AgCuIn$_2$Bi$_2$ [F222]; optB88-vdW; average DOS within approximately ±0.2 eV of the Fermi level: 0.418 states/eV per atom
Au2Ni4MnMgN2 [I4/mmm, tetragonal], -1% equibiaxial strain in (100); GGA-PBEsol (remark: not the ground state); average DOS within approximately ±0.2 eV of the Fermi level: 0.534 states/eV per atom; degree of spin polarisation around E$_F$: -4.86 %; max. atomic spin moment m$_s$: 2.743 μ_B; E$_{strain}$: 2.073 meV per atom; mean biaxial stress (tension positive): -3.057 GPa
TaCo$_5$ [C2/m]; SOGGA; average DOS within approximately ±0.2 eV of the Fermi level: 1.149 states/eV per atom; degree of spin polarisation around E$_F$: -46.63 %; max. atomic spin moment m$_s$: 1.280 μ_B
ordered VNiGe$_{0.5}$Si$_{0.5}$ [P4mm]; r²SCAN-L; average DOS within approximately ±0.2 eV of the Fermi level: 0.978 states/eV per atom
Au$_3$GaSb$_2$ [I4/mmm], fixed Au$_3$InSb$_2$ cell; HSE; average DOS within approximately ±0.2 eV of the Fermi level: 0.299 states/eV per atom
PbSiGe$_2$ [Amm2]; r²SCAN; average DOS within approximately ±0.2 eV of the Fermi level: 0.052 states/eV per atom
CrPd$_2$Ag [P4/mmm]; HSE; average DOS within approximately ±0.2 eV of the Fermi level: 0.448 states/eV per atom; degree of spin polarisation around E$_F$: 49.81 %; max. atomic spin moment m$_s$: 3.825 μ_B
Ti$_5$In, (010) surface slab, slab thickness of about 12 Å; r²SCAN; average DOS within approximately ±0.2 eV of the Fermi level: 1.570 states/eV per atom
Mg$_4$CuAg$_2$ [R$\bar{3}$m]; r²SCAN+SOC; average DOS within approximately ±0.2 eV of the Fermi level: 0.289 states/eV per atom
BaCuSO [Pmmm], +1.5% uniaxial strain along [001]; r²SCAN; average DOS within approximately ±0.2 eV of the Fermi level: 0.388 states/eV per atom; Fermi velocity averaged over the Fermi surface: 4.478 10⁵ m/s
Mo2Cr2C3 [C2/m]; OFR2; average DOS within approximately ±0.2 eV of the Fermi level: 0.682 states/eV per atom
CuPt$_2$IrAl$_4$ [Cmmm]; r²SCAN; average DOS within approximately ±0.2 eV of the Fermi level: 0.348 states/eV per atom
ordered Sr$_{0.375}$Ca$_{0.625}$ [R$\bar{3}$m]; r²SCAN; average DOS within approximately ±0.2 eV of the Fermi level: 1.140 states/eV per atom
Mg2TiAu3 [P4/mmm], (110) surface, 8.9 Å film; GGA-PBEsol; average DOS within approximately ±0.2 eV of the Fermi level: 0.648 states/eV per atom; max. atomic spin moment m$_s$: 0.672 μ_B
Sr$_2$Ni$_4$GeP$_3$ [Amm2]; vdW-DF-C09; average DOS within approximately ±0.2 eV of the Fermi level: 0.579 states/eV per atom
NiAs-type TiTe, at 4.5 gigapascals; GW (G0W0 from PBEsol); average DOS within approximately ±0.2 eV of the Fermi level: 0.549 states/eV per atom; Fermi velocity averaged over the Fermi surface: 2.343 10⁵ m/s
ZrNi$_4$Sn [F$\bar{4}$3m]; LDA; average DOS within approximately ±0.2 eV of the Fermi level: 0.990 states/eV per atom
Sr2RuAlS6 [Fm-3m]; GGA-PBEsol; average DOS within approximately ±0.2 eV of the Fermi level: 0.917 states/eV per atom
Pt4Pd4Bi [I4/mmm], (100) surface, 16.9 Å film; r²SCAN+SOC; average DOS within approximately ±0.2 eV of the Fermi level: 0.968 states/eV per atom
BaGa [P$\bar{1}$]; HISS; average DOS within approximately ±0.2 eV of the Fermi level: 0.463 states/eV per atom
NbReS$_3$Se [P3m1]; rVV10+SOC; average DOS within approximately ±0.2 eV of the Fermi level: 0.770 states/eV per atom; max. atomic spin moment m$_s$: 0.202 μ_B; magnitude of the largest atomic orbital magnetic moment: 0.083 μ_B
Ag2CuSnTe4 [I-42m]; GGA-PBEsol; average DOS within approximately ±0.2 eV of the Fermi level: 0.450 states/eV per atom; Voigt–Reuss–Hill shear modulus: 12.54 GPa; modulus of elasticity (Hill average): 34.78 GPa; elastic modulus C$_{11}$: 59.82 GPa; elastic modulus C$_{12}$: 44.80 GPa; elastic modulus C$_{13}$: 46.99 GPa
TiPdZnAl [F-43m]; OFR2; average DOS within approximately ±0.2 eV of the Fermi level: 0.472 states/eV per atom; Fermi velocity averaged over the Fermi surface: 4.190 10⁵ m/s
IrRhZn4Si2, (11-20) film, about 8 Å thick, with Ru for the outermost Ir; HSE; average DOS within approximately ±0.2 eV of the Fermi level: 0.412 states/eV per atom